r2SCAN+rVV10 gives In2SnSe4 (space group Cc) a total magnetic moment of 0.00 μB per formula unit. PBE+U predicts that RbCoAs3O9 (space group P1) (remark: another spin order may be lower) has a total spin moment of 3.00 μB per formula unit. DFT (r2SCAN) predicts that Ni2PtI9 (space group P3) (remark: another spin order may be lower) has a magnetic moment of 3.07 μB/formula unit. hybrid DFT (HSE06) predicts that ThZr2N4 (space group Cmcm) has a total magnetic moment of 0.00 μB/formula unit. DFT (r2SCAN) gives Rb3K8Ca2H7 (space group I4/mmm) a net magnetic moment of 0.00 μB/formula unit. MGGAC predicts that Co6RuNi (space group Pmm2) (remark: another spin order may be lower) has a magnetic moment of 12.0 μB per formula unit. revPBE gives ReVS2Se2 (space group P-6m2) (remark: another spin order may be lower) a total spin moment per formula unit of 1.23 μB. DFT-PBE gives Co4Ti4Sn7 (space group I4/mmm) a M_tot per f.u. of 0.00 μ_B. r2SCAN+U predicts that strontium nickel tungstate (space group P21/c) has a magnetic moment of 0.00 μB/formula unit. DFT-PBEsol predicts that cubic triiron tetraoxide has a total spin moment per formula unit of 4.00 μB. DFT (r2SCAN) predicts that MnFe5Al6 (space group Cmmm) has a total spin moment of 0.47 μB per formula unit. DFT (r2SCAN) predicts that Li3RhH4 (space group Cmcm) has a net moment per formula unit of 0.00 μB.